Task: estimate the r²SCAN result for Mn4Co4Ge7 in I4/mmm.
Answer: maximum magnetic moment on an individual atom 3.68 Bohr magnetons, saturation magnetization 0.00 T, abs((N_↑ − N_↓)/(N_↑ + N_↓)) at E_F 0.00 % and FM stabilisation energy against the most favourable competing order -7.1 meV per magnetic atom

Q: What does PBEsol give for Ba1 In1 P1 in P3m1, No. 156 (remark: without LO-TO splitting)?
A: The highest Γ-point phonon frequency is 230 1/cm.

Task: estimate the r2SCAN+rVV10 with HSE06 band edges result for the Tl2O(0001)/BaAl2O4(0001) interface, lattice match 2.
Answer: valence band discontinuity ΔE_v (positive if higher in Tl2O) 1.69 eV and conduction band discontinuity ΔE_c (positive if higher in Tl2O) -2.99 eV

Q: What does HSE06 give for Ag4 Co1 Ni1 in P4/mmm, No. 123?
A: The net spin moment is 0.55 μ_B/atom.

Task: estimate the MVS result for Al2 Ga1 N1 P2 in Imm2, No. 44.
Answer: calculated bandgap energy 1.51 eV

Q: What does DD-r2SCANH give for Ge1 O6 Sn1 Zr1 in Cm, No. 8?
A: The calculated bandgap energy is 4.89 eV.

Q: What does r2SCAN with HSE06 band edges give for S_O in theta-Al2O3 (Wyckoff site 4i, x = 0.16, y = 0, z = 0.61) (remark: further charges may be stable)?
A: The ZPL energy for electron capture by the +1 charge state is 5.21 eV, the lattice reorganization energy λ (e⁻ capture, initial q = +1) is 1.20 eV, the mean phonon energy E_ph for capture of an electron by the +1 charge state is 73 meV, the lower-bound estimate of the Huang–Rhys parameter S for electron trapping in charge state +1 is 16.4 and the free-to-bound emission peak (radiative electron capture, initial q = +1) is 4.00 eV.

Task: estimate the r²SCAN result for As3 Y1 Zn3 in P63/mmc, No. 194.
Answer: electron effective mass 0.51 m_0